{"compound": "Lu2IrH3", "space_group": "Immm", "method": "r2SCAN+rVV10", "volume of the unit cell [Å³]": 142.0, "number of atoms in the cell": 12}
{"compound": "GeSiO4", "space_group": "F-43m, cubic", "method": "DFT (PBE)", "cell volume V [Å³]": 463.1, "number of atoms in the cell": 24, "volume per atom [Å³]": 19.29}
{"compound": "Ca4SiGeO8", "space_group": "F222, orthorhombic", "method": "r2SCAN+D3(BJ)", "cell volume [Å³]": 748.6, "number of formula units Z": 4}
{"compound": "InGaSb2", "space_group": "Pmn2_1, orthorhombic", "method": "DFT-LDA", "volume of the unit cell [Å³]": 245.1, "number of formula units Z": 2}
{"compound": "GaSnSb", "space_group": "P-3m1, trigonal", "method": "OFR2", "volume of the conventional unit cell [Å³]": 183.6, "number of formula units Z": 2}
{"compound": "rocksalt mercury(II) oxide", "method": "AM05", "unit cell volume (8 atoms) [Å³]": 114.4}
{"compound": "rock-salt SnSe", "space_group": "Fm-3m", "method": "AM05", "unit-cell volume (Z = 4) [Å³]": 211.0}
{"compound": "Zn4SSe2Te", "space_group": "P4/mmm", "method": "SevenNet-l3i5 (machine-learned potential)", "volume of the unit cell [Å³]": 161.2, "number of formula units Z": 1, "volume per atom [Å³]": 20.14}